formula  symmetry  case  method  result
LaIr2B2N  I4/mmm  193Ir Mössbauer spectrum  r2SCAN  δIS (Ir, rel. to Ir metal) 0.61 mm/s
monoclinic Sr₂Ir₂Si₂B  C2/m  Mössbauer hyperfine parameters of 193Ir  r2SCAN  δIS (Ir, rel. to Ir metal) 1.13 mm/s
monoclinic Ti₃Ni₂Ir₂  C2/m  Mössbauer hyperfine parameters of 193Ir  r2SCAN  δIS (Ir, rel. to Ir metal) 1.55 mm/s
orthorhombic Y₂Rh₃Ir₂B₄  Fmmm  Mössbauer hyperfine parameters of 193Ir  r2SCAN  δIS (Ir, rel. to Ir metal) -0.27 mm/s
tetragonal Ir₄Pt  I4/m  Mössbauer hyperfine parameters of 193Ir  r2SCAN  δIS (Ir, rel. to Ir metal) -0.15 mm/s
hexagonal Y₆IrGe₂  P6̄2m  Mössbauer hyperfine parameters of 193Ir  r2SCAN  δIS (Ir, rel. to Ir metal) 2.12 mm/s
cubic SrIrF₆  Fm3̄m  Mössbauer hyperfine parameters of 193Ir  r2SCAN  δIS (Ir, rel. to Ir metal) -1.76 mm/s
orthorhombic Sr₄IrGa₃  Pmm2  Mössbauer hyperfine parameters of 193Ir  r2SCAN  δIS (Ir, rel. to Ir metal) 1.37 mm/s
tetragonal Ba₂IrNSe  P4/mmm  Mössbauer hyperfine parameters of 193Ir  r²SCAN+rVV10  δIS (Ir, rel. to Ir metal) 2.09 mm/s
rhombohedral Sn₃IrS₈  R3̄m  Mössbauer hyperfine parameters of 193Ir  r²SCAN+rVV10  δIS (Ir, rel. to Ir metal) -0.65 mm/s
orthorhombic Zr₃Ir₂CuZnGa₂  Amm2  Mössbauer hyperfine parameters of 193Ir  r2SCAN  δIS (Ir, rel. to Ir metal) 1.56 mm/s
tetragonal LaTi₂Ir₂  I4/mmm  Mössbauer hyperfine parameters of 193Ir  r2SCAN  δIS (Ir, rel. to Ir metal) 2.83 mm/s
TiV2Ir  F-43m  193Ir Mössbauer spectrum  r2SCAN  δIS (Ir, rel. to Ir metal) 1.99 mm/s; electric quadrupole splitting at the iridium nucleus 0.00 mm/s
orthorhombic Y₅IrPd₂  Pbam  Mössbauer hyperfine parameters of 193Ir  r2SCAN  δIS (Ir, rel. to Ir metal) 3.44 mm/s
orthorhombic iridium monoboride  Cmcm  Mössbauer hyperfine parameters of 193Ir  r2SCAN  δIS (Ir, rel. to Ir metal) 0.54 mm/s
V6Ru5Ir  P2/m  193Ir Mössbauer spectrum  r2SCAN  δIS (Ir, rel. to Ir metal) 1.29 mm/s
tetragonal SrNiIrP₂  I4̄m2  Mössbauer hyperfine parameters of 193Ir  r2SCAN  δIS (Ir, rel. to Ir metal) 0.22 mm/s
triclinic C₂₆H₂₂Cl₂IrN₆  P1̄  Mössbauer hyperfine parameters of 193Ir  r²SCAN+rVV10  δIS (Ir, rel. to Ir metal) -0.56 mm/s
triclinic In₆IrSe₂S  P1  Mössbauer hyperfine parameters of 193Ir  r²SCAN+rVV10  δIS (Ir, rel. to Ir metal) -0.27 mm/s
orthorhombic Fe₅Ni₆Ir  Immm  Mössbauer hyperfine parameters of 193Ir  r2SCAN  δIS (Ir, rel. to Ir metal) 0.85 mm/s
cubic Laves phase NpIr₂  -  Mössbauer hyperfine parameters of 193Ir  r2SCAN  δIS (Ir, rel. to Ir metal) 1.16 mm/s
rhombohedral Na₃TiIr₃S₈  R3̄m  Mössbauer hyperfine parameters of 193Ir  r2SCAN  δIS (Ir, rel. to Ir metal) -1.00 mm/s
monoclinic La₂Ir₂Al₃  C2/m  Mössbauer hyperfine parameters of 193Ir  r2SCAN  δIS (Ir, rel. to Ir metal) 1.11 mm/s
monoclinic Y₃Ir₂Ge₄  C2/m  Mössbauer hyperfine parameters of 193Ir  r2SCAN  δIS (Ir, rel. to Ir metal) 0.12 mm/s
monoclinic V₄Rh₃Ir₂  C2/m  Mössbauer hyperfine parameters of 193Ir  r2SCAN  δIS (Ir, rel. to Ir metal) 1.52 mm/s
orthorhombic CoIr₂  Immm  Mössbauer hyperfine parameters of 193Ir  r2SCAN  δIS (Ir, rel. to Ir metal) 0.56 mm/s
tetragonal RuIr₂Cu  P4/mmm  Mössbauer hyperfine parameters of 193Ir  r2SCAN  δIS (Ir, rel. to Ir metal) 0.44 mm/s